Calculated properties

Cu2ZnSiSe3S (space group No. 8), mobile electrons | r2SCAN+SOC | Seebeck coefficient at 600 K (doping 1e+18 per cm³): -358 μV/K | Seebeck coefficient at 600 K (doping 1e+19 per cm³): -177 μV/K | Seebeck coefficient at 600 K (doping 1e+20 per cm³): -92 μV/K
bilayer LiSbO2 | r2SCAN+rVV10 (remark: this method failed a lab check: normal stiffness) | normal stiffness: 48.0 GPa/nm
rhombohedral PtCoO2(01-12)/hexagonal Sc2O2S(0001) junction | r2SCAN+rVV10 | shortest distance across: 1.91 Å | interface dipole: 0.855 eV
CuCrTeO6 (space group P42nm) | HSE06 | electronic permittivity: 7.26 | refractive index: 2.69 | birefringence: 0.226 | reflectance below the gap: 0.210 | electronic polarisability: 15.0 Å³ per formula unit
GaCr2V2S8 (space group No. 44) | r2SCAN | energy above hull: 13 meV/atom | cohesive energy: 4.34 eV/atom | density: 3.69 g/cm³
Mn2CuAu3 (space group Cmmm), +3.6% shear strain between [001] and [100] | PBEsol | calculated band gap: 0.00 eV
Tl2(IO3)3 (space group No. 2) | r2SCAN | electrons per atom (filled shells, O 2p): 4.9 | band centre from the valence band top (filled shells, O 2p): -2.57 eV
Ni0.333Mg0.667Ta2O6 (space group No. 136), disordered solid solution | r2SCAN+U | mean sizes of spin moments in atomic spheres (Ni): 1.71 μB
Sr2Pt2Zn (space group No. 15) | r2SCAN | field gradient Vzz (Sr): 8.15 ×10²¹ V/m² | field gradient's asymmetry (Sr): 0.69 | quadrupole coupling size (Sr): 60.1 MHz | highest NQR line (Sr): 9.63 MHz | field gradient Vzz (Zn): -7.32 ×10²¹ V/m² | field gradient's asymmetry (Zn): 0.38
LiAsTeO6 (space group No. 102) | r2SCAN+rVV10 | density: 5.81 g/cm³ | cohesive energy: 4.11 eV/atom
NaBH4 (space group No. 137), interstitial Cu atom (Cu_i), in the growth that favours it most | r2SCAN with HSE06 band edges (remark: further charges may be stable) | formation energy with Fermi level at valence band top (charge +3): -3.78 eV | formation energy with Fermi level at valence band top (charge +2): -3.04 eV | formation energy with Fermi level at valence band top (charge +1): -2.10 eV | formation energy with Fermi level at valence band top (charge 0): 4.09 eV
FeB-type HfB (space group Pnma), no spin | r2SCAN | density: 12.17 g/cm³ | cohesive energy: 7.07 eV/atom | states at Fermi level: 0.371 per eV per atom [lab value: HfB (orthorhombic, Pnma): density = 12.19 g/cm³ (theoretical density)]